DFT results

PET-MAD-S 1.6 (machine-learned potential) run on CsCl-type ZrCu finished: relative energy vs. the Cm polymorph = 52.73 meV per atom